formula  symmetry  functional  remark  result
LiNiC2O6  R-3  HSEsol  another spin order may be lower  total magnetic moment per formula unit 1.0 μB
Bi3MnWO9  No. 4  r2SCAN meta-GGA  another spin order may be lower  total magnetic moment per formula unit 4.00 μB
TiV2O4  No. 74  r²SCAN+U  -  net moment per formula unit 3.00 μB
NeIr4P12  Im-3  r2SCAN meta-GGA  -  total magnetic moment 0.00 μB per formula unit
wurtzite BeSe  No. 186  r2SCAN meta-GGA  -  net magnetic moment 0.00 μB per formula unit
Co2Rh2Pt  No. 92  r2SCAN meta-GGA  -  magnetic moment 6.42 μB/formula unit
Ti4V2O13  No. 12  r²SCAN+rVV10  -  total spin moment 0.00 μB per formula unit
MgAl2S4  No. 164  HSE06+D3  -  net magnetic moment per f.u. 0.00 μB
Hf2TiTe2  No. 139  r²SCAN+D4  the magnetic order is undecided  net moment per formula unit 0.00 μB
elpasolite Cs2KAlF6  -  r2SCAN meta-GGA  -  magnetic moment per formula unit 0.00 μB
HfCr2TiN2  No. 6  HSE06 hybrid DFT  doubtful; another spin order may be lower  total magnetic moment 2.07 μB per formula unit
TlCuTa2S4  No. 160  r²SCAN+rVV10  -  net magnetic moment 0.00 μB/formula unit
AgHg2GaTe4  Pmn21  HSE06+D3  -  magnetic moment 0.00 μB per formula unit
MnSe  No. 166  r2SCAN meta-GGA  -  net magnetic moment 0.00 μB/formula unit
PbBiO2I  No. 62  r²SCAN+rVV10  -  total spin moment per formula unit 0.00 μB
Na6OSBr2  No. 225  r2SCAN meta-GGA  -  total magnetic moment 0.00 μB per formula unit
kagome FeGe  -  LAK  other calculations of this phase find no net moment  total spin moment 2.36 μB/formula unit
IrSn  C2/m  DFT (PBE)  -  net magnetic moment 0.00 μB/formula unit
Ta3NbFe4Co4Ga4  No. 215  DFT (PBEsol)  another spin order may be lower  net magnetic moment 4.01 μB per formula unit
SrCoRuO5  No. 15  r2SCAN meta-GGA  -  net magnetic moment 1.00 μB per formula unit
BaLaRh2Sb2  No. 164  r²SCAN+rVV10  -  total spin moment per formula unit 0.00 μB
WN2  No. 227  HSE06 hybrid DFT  -  total spin moment 0.00 μB per formula unit
SrBaIrO4  No. 107  DFT (PBEsol)  doubtful  magnetic moment per formula unit 0.28 μB
KMn5O10  No. 2  r²SCAN+U  -  total spin moment 0.00 μB per formula unit
UO3  No. 65  r2SCAN meta-GGA  -  magnetic moment per formula unit 0.00 μB
MgCo3Ti4O12  No. 204  PBE+U  another spin order may be lower  total magnetic moment per formula unit 9.0 μB
ZrPdSn  No. 216  r²SCANh  -  net magnetic moment 0.00 μB per formula unit
Mg2Al3CrS8  No. 166  r2SCAN meta-GGA  -  magnetic moment 0.00 μB/formula unit
Ti4C3S  No. 194  r2SCAN meta-GGA  -  net moment 0.00 μB/formula unit
β-KrF2  -  r2SCAN meta-GGA  -  total spin moment 0.00 μB/formula unit
CrMnO2F2  No. 65  rVV10  another spin order may be lower  magnetic moment 7.00 μB/formula unit
B2 ZnMn  Pm-3m  SCAN+rVV10  other calculations of this phase find no net moment  total spin moment 3.77 μB/formula unit